Ni₄Pd₃Fe [I4/mmm, No. 139] was studied in EAM (force field), where its elastic constant C44 equals 79.36 GPa, its Poisson's ratio (Voigt–Reuss–Hill average) equals 0.354, its polycrystalline longitudinal sound velocity equals 4.628 km/s, its polycrystalline shear wave velocity equals 2.198 km/s and its Debye temperature from elastic constants equals 315.6 K. IrTi₃Sc₂ [R3̄m, No. 166] was studied in DFT (PBEsol), where its softest optical mode frequency at q = 0 (negative if unstable) equals 98.79 cm-1. β-molybdenum diboride [R3̄m, No. 166] was studied in phonons alone in r²SCAN, at 300 K, where its electron λ_mfp (300 K, r2SCAN, any SOC correction applied) equals 9.6 nm and its phonon-limited electrical resistivity at 300 K (r2SCAN, including any spin-orbit correction) equals 9.83 μΩ cm. Within DFT (r2SCAN), Cu₅Ge₂S₇ [Cc, No. 9] is found to have a shortest Ge–S bond length of 2.23 Å and a shortest Cu–S bond length of 2.26 Å. Cr on the Cu site in Cu₃PSe₃S [Cm, No. 8] (4b (0.02 0.26 0.53), allowed μi giving the lowest defect E_form) was studied in r²SCAN with HSE06 band edges, where its E_form (EF at midgap) equals 1.90 eV. Al₅Sc₄Ca [P4/mmm, No. 123] was studied in DFT (r2SCAN), where its L* equals 81, its a* value equals -1, its colour coordinate b* equals 2 and its chroma C* equals 2. RbIO₃(112̄0) covered by Pt₂Si(112) was studied in r²SCAN+rVV10 (remark: this method failed a lab check: work of separation), where its ideal work of separation equals 0.61 J m-2. Sm on Cd's site in CdZnTe2 [I-42d] (in the growth that favours it most) was studied in r²SCAN+rVV10 with HSE06 band edges, where its E_form (EF at midgap) equals 1.34 eV. Within PET-OMat-S (machine-learned potential), Au₃Nb [P6₃/mmc, No. 194] is found to have a softest optical mode frequency at q = 0 (negative if unstable) of -32.79 cm-1. Ga₃Zn₄PdY₂ [P4̄m2, No. 115] was studied in DFT (r2SCAN), where its gallium 4s occupation number per atom equals 1.4, its centre of gravity of the occupied Ga 4s states with respect to the Fermi energy equals -6.83 eV, its gallium 4p occupation number per atom equals 3.1 and its centre of gravity of the occupied Ga 4p states with respect to the Fermi energy equals -2.80 eV. BiYCa₂O₆ [R3̄, No. 148] was studied in DFT (r2SCAN), where its me* in the ab plane equals 0.73 m₀ and its effective electron mass in the c direction equals 0.55 m₀. Within r²SCAN+U, CoB₂O₄ (cobalt metaborate) [C2/c, No. 15] is found to have an effective electron mass in the c direction of 12 m₀. Within r²SCAN+U, NpMnLi₂Cl₈ [P2/m, No. 10] is found to have an energy above the convex hull of 29 meV/atom and a mass density of 3.36 g cm⁻³. ZrTi₃S₃Se₅ [Cm, No. 8] (at p = 8 GPa) was studied in r²SCAN+D3(BJ), where its calculated E_gap equals 0.00 eV. Within DFT (r2SCAN), MoTi₃ [I4/mmm, No. 139] is found to have a mass density of 6.048 g cm⁻³, a ⟨dNN⟩ of 2.669 Å, a lattice parameter along the a axis of 3.774 Å, a c of 9.234 Å and a shortest Mo nearest-neighbor distance of 2.669 Å. Within hybrid DFT (HSE06), NaCuPdF6 [P42nm] is found to have a calculated bandgap Eg for a single spin orientation of 3.24 eV. Pb₂Hg₂SSeTe₂ [Cmm2, No. 35] was studied in DFT (r2SCAN), where its volume equals 36.5 Å³/atom. Within hybrid DFT (HSE06), Zn on the In site adjacent to Zn on the In site in bixbyite indium sesquioxide (remark: the host may rearrange around Zn_In–Zn_In(+2); the host may rearrange around Zn_In–Zn_In(+1)) is found to have a double donor level (2+/+) above Ev of 0.17 eV and a double donor level (2+/+) below Ec of 2.43 eV. Within DFT (r2SCAN), ilmenite-type VCuO₃ [R3̄, No. 148] is found to have a hole Fröhlich mass of 3.9 m₀ and an electron effective mass in the Fröhlich model of 2.1 m₀. Within DFT (r2SCAN), Ni₆NbSc [P6₃/mmc, No. 194] is found to have a shear elastic modulus of 98 GPa and a Young's modulus E of 251 GPa. Within DFT (PBEsol), Zn₂TlKP₂ [P3̄m1, No. 164] (keeping the RbTlZn₂P₂ lattice) is found to have an elastic constant C33 of 46.88 GPa, an elastic constant C44 of 15.81 GPa, a Poisson's ratio (Voigt–Reuss–Hill average) of 0.232, a polycrystalline longitudinal sound velocity of 3.822 km/s, a polycrystalline shear wave velocity of 2.259 km/s and a Debye temperature from elastic constants of 258.1 K. Pd₃ZrLa₂Ge₄ [P4̄m2, No. 115] was studied in DFT (r2SCAN) (remark: metallic, and in good metals electrons carry most of the heat), where its bulk/shear modulus ratio equals 2.91, its longitudinal acoustic velocity equals 4.47 km/s, its vt equals 2.17 km/s, its Debye velocity equals 2.44 km/s, its T_Debye equals 265 K and its lower limit of lattice thermal conductivity equals 0.65 W/(m K). Within r²SCAN+rVV10, the (100) surface plane of ScSr₂GeSe₅ [Cmc2₁, No. 36] (a half layer of ScSr2GeSe5 termination above ScSr2GeSe5) is found to have an outward shift δz of outer Sr atoms with respect to mid-slab of -0.42 Å, an outward shift δz of outer Sc atoms with respect to mid-slab of -0.70 Å and an outward shift δz of outer Ge atoms with respect to mid-slab of 0.27 Å. Within DFT (r2SCAN), Bi₄Hf₅ [I4/m, No. 87] is found to have a DOS within ~0.2 eV of EF of 0.942 states/eV per atom.